Calculated properties

Calculations on Zn substituting for Ge (9-fold site) in LaNi6Ge4 [P-6m2] (1 in 12) with HSE06 yield a density of states within about 0.4 eV of the Fermi level of 0.413 states/eV per atom.
Calculations on Au₃NbSe₄ [P4̄3m] with r2SCAN+rVV10 yield a distance to the next valence band of 0.00 eV.
Calculations on Tl₃TcBr₇ [Cm] with r2SCAN+rVV10 yield a mean electron effective mass of 6.00 electron masses.
Calculations on Sr₂Pt₅Ge₄ [Fmmm] with r2SCAN yield a resistivity times mean free path along worst axis of 29.9 ×10⁻¹⁶ Ω m².